Bi1 N3 Nb3 Ta1 (space group Cm, no. 8) | PET-OMAD-S (machine-learned potential) | unit-cell volume (16 atoms) 233.5 Å³
RuGe (space group P6/mmm) | hybrid DFT (HSE06) | unit cell volume 97.95 Å³ | number of formula units Z 3 | volume per atom 16.33 Å³
Al3 As2 P1 (space group I-4m2, no. 119) | PBEsol+D3(BJ) | volume of the unit cell 258.7 Å³ | number of formula units Z 2
Co3 Mn1 (space group P4/mmm, no. 123) | DFT (PBE) | volume of the unit cell (Z = 1) 46.28 Å³ | volume per atom 11.57 Å³
Nb2 O8 Zn1 Zr1 (space group P2, no. 3) | r2SCAN+rVV10 | unit cell volume 138.6 Å³ | number of atoms in the cell 12
Li2CaSn2Te4 (space group R-3m) | r2SCAN+rVV10 | volume of the unit cell (hexagonal axes, 27 atoms) 791.1 Å³ | volume per atom 29.30 Å³
La2 Mg1 Zn2 (space group P4/mbm, no. 127) | DFT (r2SCAN) | volume of the conventional unit cell 270.1 Å³ | number of formula units Z 2
LuSc3N4 (space group P4/mmm) | PET-OMAD-S (machine-learned potential) | volume of the unit cell 92.33 Å³ | number of formula units Z 1
Al1 As3 Ga2 In3 P3 (space group Cm, no. 8) | DFT (PBEsol) | unit cell volume (24 atoms) 576.5 Å³
Pb6 Se3 Sn2 Te5 (space group Amm2, no. 38) | AM05 | unit cell volume 1018 Å³ | number of formula units Z 2 | volume per atom 31.82 Å³
SnCd3SSe3 (space group R3m) | SevenNet-l3i5 (machine-learned potential) | conventional cell volume (hexagonal axes, 24 atoms) 575.1 Å³ | volume per atom 23.96 Å³
ordered Si0.1Ge0.9 (space group Imm2, no. 44) | PET-OMat-S (machine-learned potential) | volume of the conventional unit cell 470.5 Å³ | number of atoms in the cell 20